First-principles data

Q: What does HSE06 give for a P(S) center (next to 3 V) in WVS4 [P-6m2] (25% P-doped)?
A: The M_tot per cell is 0.008 Bohr magnetons and the largest local spin magnetic moment μ_spin is 0.004 Bohr magnetons.

Q: What does PBEsol give for an Al(Ge) center in alpha-cristobalite germanium oxide [P41212] (1/8 substitution)?
A: The M_tot per cell is 1 Bohr magnetons and the largest local spin magnetic moment μ_spin is 0.163 Bohr magnetons.

Q: What does PBEsol give for a neutral Si vacancy (next to 3 Ge and 1 Si) in GeSi3 [R3m] (28-atom cell) (remark: doubtful)?
A: The M_tot per cell is 0.222 Bohr magnetons and the largest local spin magnetic moment μ_spin is 0.041 Bohr magnetons.

Q: What does PBEsol give for B substituting for Zn in ScZnInO4 [R3m] (1 in 4) (remark: doubtful)?
A: The M_tot per cell is 0.123 Bohr magnetons and the largest local spin magnetic moment μ_spin is 0.028 Bohr magnetons.

Task: estimate the r2SCAN result for a Zn(Mn) center in manganese monosulfide [I-4m2] (1/16 substitution).
Answer: M_tot per cell 5 Bohr magnetons and largest local spin magnetic moment μ_spin 4.137 Bohr magnetons

Task: estimate the LDA result for a Si(N) center (next to 1 In, 2 Sc and 3 Y) in ordered YSc0.5In0.5N2 [I-4m2] (1/16 substitution) (remark: doubtful).
Answer: M_tot per cell 0.364 Bohr magnetons and largest local spin magnetic moment μ_spin 0.143 Bohr magnetons

Q: What does r2SCAN give for a Mo(V) center in calcium metavanadate [C2/m] (25% Mo-doped)?
A: The M_tot per cell is 1 Bohr magnetons and the largest local spin magnetic moment μ_spin is 0.395 Bohr magnetons.

Q: What does vdW-DF-C09 give for a Vac(Ga)⁰ center (site 3 of 4) in ordered In0.2Ga0.8P [Cm] (calculated in a cell of 30 atoms) (remark: doubtful)?
A: The M_tot per cell is 0.999 Bohr magnetons.

Q: What does PBEsol give for a Se(P) center in Al3PAsSb [P3m1] (1/4 substitution) (remark: doubtful)?
A: The M_tot per cell is 0.121 Bohr magnetons and the largest local spin magnetic moment μ_spin is 0.004 Bohr magnetons.

Task: estimate the PBE result for a Vac(In)⁰ center (site 1 of 3) in ordered In0.75Al0.25P0.75As0.25 [Pm] (calculated in a cell of 32 atoms) (remark: doubtful: the moment doesn't fit the electron count, so bands are partly filled on this k-mesh).
Answer: M_tot per cell 1.323 Bohr magnetons and largest local spin magnetic moment μ_spin 0.222 Bohr magnetons

Task: estimate the PBE result for an Al(Sn) center in ordered Sn0.2Si0.8C [P3m1] (1/7 substitution) (remark: doubtful: the moment doesn't fit the electron count, so bands are partly filled on this k-mesh).
Answer: M_tot per cell 0.556 Bohr magnetons and largest local spin magnetic moment μ_spin 0.049 Bohr magnetons

Task: estimate the LDA result for a Vac(Al)⁰ center (site 1 of 3) in Al3B5N8 [Cm] (calculated in a cell of 32 atoms) (remark: doubtful: the moment doesn't fit the electron count, so bands are partly filled on this k-mesh).
Answer: M_tot per cell 1.125 Bohr magnetons and largest local spin magnetic moment μ_spin 0.269 Bohr magnetons

Q: What does PBEsol give for a H(i)⁰ center in ordered KTa0.5Nb0.5O3 [P4/mmm] (calculated in a cell of 30 atoms) (remark: doubtful: the moment doesn't fit the electron count, so bands are partly filled on this k-mesh)?
A: The M_tot per cell is 0.537 Bohr magnetons and the largest local spin magnetic moment μ_spin is 0.195 Bohr magnetons.

Task: estimate the r2SCAN result for a neutral Sb vacancy in Al4SbAs3 [P-43m] (32-atom cell) (remark: doubtful).
Answer: M_tot per cell 1 Bohr magnetons

Q: What does PBE give for a Vac(Cs)⁰ center in cesium aluminate [Fd-3m] (calculated in a cell of 32 atoms) (remark: doubtful: the moment doesn't fit the electron count, so bands are partly filled on this k-mesh)?
A: The M_tot per cell is 0.726 Bohr magnetons and the largest local spin magnetic moment μ_spin is 0.079 Bohr magnetons.

Task: estimate the r2SCAN result for a Se(Cl) center in corderoite (Hg3S2Cl2) (25% Se-doped).
Answer: M_tot per cell 1 Bohr magnetons and largest local spin magnetic moment μ_spin 0.471 Bohr magnetons